{"formula": "Rb3Nd2SmTe6", "sg": "C2/m", "xc": "r2SCAN+rVV10 shifted to the HSE06 gap", "remark": "4f levels left out", "theoretical onset–gap separation (E_onset − E_gap) [eV]": 0.76, "direct absorption onset at α = 10 μm⁻¹ [eV]": 2.79, "α_dir(589 nm) [per μm]": 0.00, "limiting efficiency of a 0.5-micrometre-thick solar cell based on the direct absorption spectrum [%]": 6.4}
{"formula": "Ca2YNbO6", "sg": "Pc", "xc": "r²SCAN", "yttrium electric field gradient (Vzz) [×10²¹ V/m²]": 9.98, "asymmetry parameter η of the Y EFG tensor": 0.63, "niobium electric field gradient (Vzz) [×10²¹ V/m²]": -3.86, "asymmetry parameter η of the Nb EFG tensor": 0.68, "Nb NQCC (absolute value) [MHz]": 29.9, "highest ν_NQR(Nb) [MHz]": 4.79}